Computed values

H4GeNCl3 (R3) was studied in r2SCAN+rVV10, where its volume equals 17.1 Å³ per atom. Si₂Se₃ (R-3c) was studied in r2SCAN+rVV10, where its volume equals 26.3 Å³ per atom. ordered AuMg₀.₅Zn₀.₅ (P4/mmm) was studied in r2SCAN, where its volume equals 16.5 Å³ per atom. Sc4PtGa3 (Amm2) was studied in r2SCAN, where its volume equals 19.3 Å³ per atom. Within r2SCANh, O3-VLiO₂ is found to have a volume of 8.8 Å³ per atom. AgScSO5 (C2/c) was studied in PBEsol, where its volume equals 13.1 Å³ per atom. Pb₃P₂Se₆ (P-3) was studied in HSE06, where its volume equals 28.9 Å³ per atom. Within r2SCAN, AlPt₂Cs (I-42d) is found to have a volume of 27.3 Å³ per atom. Within PET-OMAD-S (machine-learned potential), Mg₅SrSb₄ (P-3m1) is found to have a volume of 27.6 Å³ per atom. RuHfSi (Pnma) was studied in LDA, where its volume equals 15.2 Å³ per atom. Mg2HgZnS4 (P3m1) (at 1 GPa) was studied in WC, where its volume equals 22.1 Å³ per atom. Within AM05, HfPt2O6 (P-31m) is found to have a volume of 11.3 Å³ per atom. Bi2Te (I41/amd) was studied in r2SCAN+rVV10, where its volume equals 34.8 Å³ per atom. Ni₇Mn₃Th₂ (P-62m) was studied in r2SCAN, where its volume equals 14.8 Å³ per atom. Within r2SCAN, In₂Mg₂Ba (P4/mmm) is found to have a volume of 30.3 Å³ per atom. AuSc₃ (Pnma) was studied in r2SCAN, where its volume equals 22.0 Å³ per atom.